{"formula": "Ag3VSe3S", "sg": "R3m", "xc": "r2SCAN+rVV10", "specific heat c_v at 298 K [J/g·K]": 0.290}
{"formula": "Bi2NiGaO6", "sg": "R3", "xc": "r2SCAN+U", "specific heat c_v at 298 K [J/g·K]": 0.321}
{"formula": "CN", "sg": "Pnnm", "xc": "r²SCAN", "specific heat c_v at 298 K [J/g·K]": 0.612}
{"formula": "kieserite-type CoSO4·H2O", "xc": "r2SCAN+U", "specific heat c_v at 298 K [J/g·K]": 0.737}
{"formula": "Sr3Mn2O6", "sg": "I4/mmm", "xc": "r2SCAN+U", "specific heat c_v at 298 K [J/g·K]": 0.483}
{"formula": "K2S2O5", "sg": "P2_1/m", "xc": "r²SCAN", "specific heat c_v at 298 K [J/g·K]": 0.750}
{"formula": "SnP2O7", "sg": "P-1", "xc": "r²SCAN", "specific heat c_v at 298 K [J/g·K]": 0.534}
{"formula": "FeI2 (iron(II) iodide)", "sg": "C2/m", "xc": "r2SCAN+U+rVV10", "specific heat c_v at 298 K [J/g·K]": 0.236}
{"formula": "Ba3NiTa2O9 (barium nickel tantalate)", "sg": "P-3m1", "xc": "r2SCAN+U", "specific heat c_v at 298 K [J/g·K]": 0.311}
{"formula": "MgIn2VO6", "sg": "P1", "xc": "r2SCAN+U", "specific heat c_v at 298 K [J/g·K]": 0.476}
{"formula": "Pa2N3Cl", "sg": "C2/m", "xc": "r2SCAN+rVV10", "specific heat c_v at 298 K [J/g·K]": 0.224}
{"formula": "NiGa2S4 (nickel gallium sulfide)", "sg": "C2", "xc": "r²SCAN", "specific heat c_v at 298 K [J/g·K]": 0.476}
{"formula": "perovskite sodium antimonate", "sg": "Pnma", "xc": "r²SCAN", "specific heat c_v at 298 K [J/g·K]": 0.499}
{"formula": "Ag2CdSnSe2S2", "sg": "Fmm2", "xc": "r2SCAN+rVV10", "specific heat c_v at 298 K [J/g·K]": 0.282}
{"formula": "Li4GeO4 (lithium orthogermanate)", "sg": "Cmcm", "xc": "r²SCAN", "specific heat c_v at 298 K [J/g·K]": 0.952}
{"formula": "Al2SnTe", "sg": "I-42d", "xc": "r2SCAN+rVV10", "specific heat c_v at 298 K [J/g·K]": 0.306}
{"formula": "orthorhombic antiperovskite Ca3GeO", "sg": "Pnma", "xc": "r²SCAN", "specific heat c_v at 298 K [J/g·K]": 0.543}